Y2PBrCl (P3m1) / r²SCAN+rVV10 / formation energy from the elements -2.17 eV per atom